{"compound": "Na3Yb2(BO3)3", "space_group": "Amm2", "method": "r2SCAN shifted to the HSE06 gap", "refractive index at 589 nm (along a)": 1.72, "refractive index at 589 nm (along b)": 1.71, "refractive index at 589 nm (along c)": 1.69}